Simulation summary

crystal; space group; system; method; remark; result
Ba5Te4Se; #71; -; r²SCAN+rVV10; -; "electric field gradient V_zz at Se 2.09 ×10²¹ V/m²; selenium electric field gradient (EFG) asymmetry parameter 0.96"
alpha-ZnP2; P43212; at 300 K; r2SCAN; -; "force from third-order IFCs as % of that from second-order IFCs at classical thermal displacements 16; 4ph percentage of the scattering rate of heat-carrying modes 6; coherence contribution to lattice thermal conductivity in percent 1"
arsenene on Sb2Te3; -; -; r²SCAN+rVV10; -; "binding energy E_b 14.5 meV/Å^2; vdW gap width 3.48 Å; interface dipole energy 0.0643 eV"
Cu3AsS4; #215; (111) in-plane biaxial strain of +2%, no out-of-plane cell relaxation; PET-MAD-S 1.6 (machine-learned potential); -; "strain energy E_s 8.248 meV atom⁻¹; mean in-plane stress σ_∥ (positive = tensile) 3.449 GPa"
Cs2RbRhCl6; #225; -; r²SCAN+rVV10; -; "convex hull distance ΔE_hull 12 meV atom⁻¹; atomisation energy per atom 3.42 eV/atom; calculated density 3.60 g/cm^3"
Li2TlCrF8; #65; -; r²SCAN+U; -; "convex hull distance ΔE_hull 31 meV atom⁻¹; calculated density 4.99 g/cm^3; formation enthalpy with spin-orbit coupling -2.732 eV/atom"
SrGeF; #166; evaluated at temperature T = 600 K; r2SCAN; -; "grain-interior phonon thermal conductivity parallel to a at 100 nm grain size 2.6 W/(m·K); b-axis lattice thermal conductivity of a single 100 nm grain 2.6 W/(m·K); phonon thermal conductivity in the c direction inside one 100 nm grain 2.5 W/(m·K)"
film of cubic neodymium monosulfide (100) on orthorhombic ScAlN2(110) [wurtzite (10-10)]; -; -; r²SCAN+rVV10 with HSE06 band edges; "this method failed a lab check: a barrier's change between two metals on one substrate; 4f levels left out"; "Schottky barrier height for electrons 1.32 eV; Schottky barrier height for holes 2.89 eV"
CdSnSiO5; #15; -; r2SCAN; without LO-TO splitting; ω_max(Γ) 958 1/cm
Cs3RbNp2Se6; #12; -; HSE06; -; computed E_g^dir 1.75 eV
KSc5Po8; C2/m; -; r²SCAN+rVV10; -; "number of 3p electrons per potassium atom in filled states 6.0; band center ε_3p − E_VBM of occupied K states -15.42 eV; number of 3d electrons per scandium atom in filled states 1.7; band center ε_3d − E_VBM of occupied Sc states -2.32 eV; number of 6p electrons per polonium atom in filled states 4.6; band center ε_6p − E_VBM of occupied Po states -2.56 eV"
Y4RhAl12; Im-3m; -; r2SCAN; -; "Re(ε) at 633 nm 3.3; imaginary part of the dielectric function at 633 nm 24"
Hg2In2Se5; #5; -; r²SCAN+rVV10; -; average volume per atom 28 Å^3/atom
TaCoRuPt; #47; -; r2SCAN; -; electronic density of states at the Fermi level N(E_F) 0.45 per eV per atom
Ni2IrB; #63; -; r2SCAN; -; "bare conduction-electron plasma energy E_p 3.97 eV; minimum unscreened ħω_p over polarizations 3.65 eV; lowest bulk plasmon energy 23.06 eV; plasmonic figure of merit −ε′/ε″ at 633 nm 0.40; percentage of solar radiation absorbed by an opaque slab 34 %; visible light transmission (VLT) through a 10 nm film 22 %"
Ag2GeSSe2; #36; -; rVV10; doubtful: it includes the strain energy of another functional's geometry; E_form -0.2 eV/atom
Ti2GaSb3; #115; (001)-oriented surface; PET-MAD, on structures that it relaxed and DFT didn't; on (001), nearest to Sb and Ti; "dissociative adsorption barrier of gas-phase H2O (MLIP, on MLIP-relaxed structures) 0.75 eV; activation energy for H2O* dissociation (ML potential energies and geometries) 1.20 eV; transition-state energy for H2O dissociation (MLIP energies and geometries) 0.75 eV; MLIP energy of adjacent coadsorbed H2O fragments (MLIP-relaxed structures) 0.09 eV"
SrInAlF6; #149; -; r2SCAN; -; maximum electronic contribution to the Pockels coefficient 0.92 pm/V
Ge2BiO3; C2/m; -; rev-vdW-DF2; -; computed E_gap 0.0 eV
glassy Al0.4286N0.1429O0.4286; -; V(O), averaged over sites; HSE06; "this method failed its lab check in oxides; a learned potential made the glass"; "U_eff = E(q+1) + E(q−1) − 2E(q) at q = +1 -0.89 eV; U_eff = E(q+1) + E(q−1) − 2E(q) at q = 0 2.18 eV; U_eff = E(q+1) + E(q−1) − 2E(q) at q = -1 -0.14 eV"
InSnS3; #162; -; r²SCAN+rVV10; -; ΔE(VB1–VB2) 0.69 eV
SrCaPCl; #156; -; r²SCAN+rVV10; -; "electron DOS effective mass 1.7 m0; conduction band effective density of states N_c at 300 K 5.5e+19 cm^-3; ΔE to next CB 1.21 eV; effective mass of holes 5.0 m0; valence band DOS mass 11 m0; effective valence band density of states (300 K) 8.9e+20 cm^-3"
anatase titanium dioxide; -; V(O)-Nb(Ti) associate; r2SCAN; -; "lowest energy found at a separation of 3.87 Å relative to the nearest-neighbor pair (charge state +3) -0.25 eV; lowest energy found at a separation of 4.24 Å relative to the nearest-neighbor pair (charge state +3) -0.33 eV; lowest energy found at a separation of 4.27 Å relative to the nearest-neighbor pair (charge state +3) -0.35 eV"
CaIr2Ge2; #139; -; r2SCAN; -; "pressure coefficient dω/dp of the highest optical phonon 4.5 cm-1/GPa; Grüneisen parameter γ_i of the highest-wavenumber mode 2.09; minimum Grüneisen coefficient of vibrational modes with wavenumbers of at least 50 cm-1 0.9; volumetric elastic modulus 130 GPa"
Ca2ZnAsN; P21/m; electrons; r²SCAN + SOC; The undoped crystal's own electrons and holes change the coefficient by 10 μV/K or more up to 10¹⁸ per cm³ at 900 K, and the second set's often at heavier doping and lower temperature too. Those values hang on the gap, and on giving electrons and holes the same relaxation time. r2SCAN usually makes a gap too narrow. HSE06 gives these bands a gap of 1.45 eV; "maximum PF/τ at 300 K 19 ×10¹⁰ W/(m K² s); maximum PF/τ at 600 K 40 ×10¹⁰ W/(m K² s); maximum PF/τ at 900 K 55 ×10¹⁰ W/(m K² s)"
C15H15NO3S; #2; -; r²SCAN+rVV10; -; "convex hull distance ΔE_hull 192 meV atom⁻¹; atomisation energy per atom 4.96 eV/atom; calculated density 1.47 g/cm^3"
Li2PaPd5; #139; -; r2SCAN; -; "colour parameter L* 76; color coordinate a* -1; CIE 1976 b* coordinate -1; chroma in the CIE L*a*b* colour space 1"
TaMn3Pd12; #139; -; r2SCAN; -; "G-modulus 63 GPa; Young's modulus 167 GPa"
CuPtCl5; C2/c; -; r²SCAN+rVV10; -; "Cu–Cl nearest-neighbor distance 2.23 Å; Pt–Cl nearest-neighbor distance 2.34 Å"
Co3Pt4Cu; P4/mmm; (110) surface, 7.6 Å film; HSE06; doubtful: the cells may be in different spin or electronic states, so their differences needn't come from the stated change; electron work function 4.8 eV
Cd2Zn4Se3Te3; #156; -; PET-OMAD-S (machine-learned potential); -; "lowest Γ-point phonon frequency excluding acoustic modes (imaginary reported as negative) 18.41 1/cm; mean κ_lat (T = 300 K) 3.325 W/(m·K); lattice thermal conductivity κ_⊥ (normal to c) at 300 K 3.631 W/(m·K); κ_L,c(300 K) 2.714 W/(m·K); directionally averaged lattice thermal conductivity at 300 K without isotope scattering 3.384 W/(m·K)"
cubic copper tantalum selenide (110) on a cubic boron phosphide (110) substrate; -; -; r²SCAN+rVV10; -; minimum distance across the interface d_min 2.12 Å